At the r²SCAN level, CrNi3Pt4 (I4/mmm) shows a unit-cell volume of 214.4 Å³ and a number of atoms in the cell of 16.
According to PET-OMAD-S (machine-learned potential), MoV2B6 (R-3m) has a unit cell volume (hexagonal axes) of 216.1 Å³ and a number of atoms in the cell of 27.
At the r²SCAN+rVV10 level, AgSn4Se8 (R-3m) shows a volume of the conventional unit cell (hexagonal axes) of 1017 Å³ and a number of formula units Z of 3.
According to GGA-PBEsol, MoSiC2 (P-4m2) has a conventional cell volume (4 atoms) of 46.42 Å³.